First-principles data

Task: estimate the r2SCAN+rVV10 result for orthorhombic HgO.
Answer: EFG V$_{zz}$ (O) -12.1 ×10²¹ V/m², O-site field-gradient asymmetry parameter 0.51, magnitude of the O quadrupole coupling constant 7.46 MHz and highest NQR transition frequency for O 2.14 MHz

Task: estimate the r2SCAN+U result for AgMn$_{2}$PaO$_{6}$ (space group R3).
Answer: EFG V$_{zz}$ (Ag) 5.58 ×10²¹ V/m² and Ag-site field-gradient asymmetry parameter 0.00

Task: estimate the r²SCAN result for MgZr3 (space group I4/mmm).
Answer: EFG V$_{zz}$ (Mg) 0.35 ×10²¹ V/m², Mg-site field-gradient asymmetry parameter 0.00, magnitude of the Mg quadrupole coupling constant 1.67 MHz and highest NQR transition frequency for Mg 0.500 MHz

Task: estimate the r²SCAN result for NaBaRhH$_{6}$ (space group F$\bar{4}$3m).
Answer: EFG V$_{zz}$ (Na) 0.00 ×10²¹ V/m², EFG V$_{zz}$ (Ba) 0.00 ×10²¹ V/m², EFG V$_{zz}$ (Rh) 0.00 ×10²¹ V/m², EFG V$_{zz}$ (H) 1.00 ×10²¹ V/m², H-site field-gradient asymmetry parameter 0.21 and magnitude of the H quadrupole coupling constant 0.069 MHz

Q: What does r²SCAN give for CaFe$_{2}$As$_{2}$ (space group I4/mmm)?
A: The EFG V$_{zz}$ (Ca) is 0.57 ×10²¹ V/m², the Ca-site field-gradient asymmetry parameter is 0.23, the magnitude of the Ca quadrupole coupling constant is 0.564 MHz, the highest NQR transition frequency for Ca is 0.120 MHz, the EFG V$_{zz}$ (Fe) is -3.12 ×10²¹ V/m² and the Fe-site field-gradient asymmetry parameter is 0.99.

Task: estimate the r²SCAN result for ScIrPtIn (space group I-4m2).
Answer: EFG V$_{zz}$ (Sc) -1.13 ×10²¹ V/m², Sc-site field-gradient asymmetry parameter 0.00, magnitude of the Sc quadrupole coupling constant 6.00 MHz, highest NQR transition frequency for Sc 1.29 MHz, EFG V$_{zz}$ (In) -0.52 ×10²¹ V/m² and In-site field-gradient asymmetry parameter 0.00

Q: What does r²SCAN give for NbCrPd$_{6}$ (space group P4/mmm)?
A: The EFG V$_{zz}$ (Nb) is -1.02 ×10²¹ V/m², the Nb-site field-gradient asymmetry parameter is 0.00, the magnitude of the Nb quadrupole coupling constant is 7.87 MHz, the highest NQR transition frequency for Nb is 1.31 MHz, the EFG V$_{zz}$ (Cr) is -1.25 ×10²¹ V/m² and the Cr-site field-gradient asymmetry parameter is 0.00.

Q: What does r2SCAN+rVV10 give for AlPS$_{4}$ (space group P2$_{1}$/c)?
A: The EFG V$_{zz}$ (Al) is 1.21 ×10²¹ V/m², the Al-site field-gradient asymmetry parameter is 0.51, the magnitude of the Al quadrupole coupling constant is 4.29 MHz, the highest NQR transition frequency for Al is 1.23 MHz, the EFG V$_{zz}$ (P) is 0.52 ×10²¹ V/m² and the P-site field-gradient asymmetry parameter is 0.62.

Task: estimate the r²SCAN result for CaHgGe (space group P6$_{3}$mc).
Answer: EFG V$_{zz}$ (Ca) 0.44 ×10²¹ V/m², Ca-site field-gradient asymmetry parameter 0.00, magnitude of the Ca quadrupole coupling constant 0.435 MHz, highest NQR transition frequency for Ca 0.093 MHz and Ge-site field-gradient asymmetry parameter 0.00

Task: estimate the r2SCAN+rVV10 result for K$_{3}$PbIn$_{3}$I$_{8}$ (space group R$\bar{3}$m).
Answer: EFG V$_{zz}$ (K) 0.42 ×10²¹ V/m², K-site field-gradient asymmetry parameter 0.78, magnitude of the K quadrupole coupling constant 0.619 MHz, highest NQR transition frequency for K 0.339 MHz, EFG V$_{zz}$ (Pb) -0.077 ×10²¹ V/m² and Pb-site field-gradient asymmetry parameter 0.00

Task: estimate the r2SCAN+U+rVV10 result for RbAgCuCl$_{5}$ (space group C2/c).
Answer: EFG V$_{zz}$ (Cu) -14.3 ×10²¹ V/m², Cu-site field-gradient asymmetry parameter 0.01, magnitude of the Cu quadrupole coupling constant 76.2 MHz and highest NQR transition frequency for Cu 38.1 MHz

Q: What does r²SCAN give for Ce(AsO$_{4}$)Cl (space group C2/m)?
A: The EFG V$_{zz}$ (Ce) is 2.62 ×10²¹ V/m², the Ce-site field-gradient asymmetry parameter is 1, the EFG V$_{zz}$ (As) is 5.17 ×10²¹ V/m², the As-site field-gradient asymmetry parameter is 0.43, the magnitude of the As quadrupole coupling constant is 38.9 MHz and the highest NQR transition frequency for As is 20.0 MHz.

Task: estimate the r2SCAN+U result for Ca$_{2}$MnGeO$_{6}$ (space group P2$_{1}$/c).
Answer: EFG V$_{zz}$ (Ca) -2.22 ×10²¹ V/m², Ca-site field-gradient asymmetry parameter 0.70, magnitude of the Ca quadrupole coupling constant 2.19 MHz, highest NQR transition frequency for Ca 0.444 MHz, EFG V$_{zz}$ (Mn) -0.32 ×10²¹ V/m² and Mn-site field-gradient asymmetry parameter 0.67

Q: What does r²SCAN give for Al$_{8}$Ta$_{6}$O$_{27}$F (space group P1)?
A: The EFG V$_{zz}$ (F) is -4.66 ×10²¹ V/m² and the F-site field-gradient asymmetry parameter is 0.00.

Task: estimate the r²SCAN result for ZnSiAs2 (space group R3m).
Answer: EFG V$_{zz}$ (Zn) 6.50 ×10²¹ V/m², Zn-site field-gradient asymmetry parameter 0.00, magnitude of the Zn quadrupole coupling constant 19.2 MHz, highest NQR transition frequency for Zn 5.75 MHz, EFG V$_{zz}$ (Si) -3.42 ×10²¹ V/m² and Si-site field-gradient asymmetry parameter 0.00

Q: What does r²SCAN give for Ti8Si2Sb (space group C2/m)?
A: The EFG V$_{zz}$ (Si) is 1.50 ×10²¹ V/m², the Si-site field-gradient asymmetry parameter is 0.76, the EFG V$_{zz}$ (Sb) is 8.30 ×10²¹ V/m², the Sb-site field-gradient asymmetry parameter is 0.80, the magnitude of the Sb quadrupole coupling constant is 109 MHz and the highest NQR transition frequency for Sb is 29.8 MHz.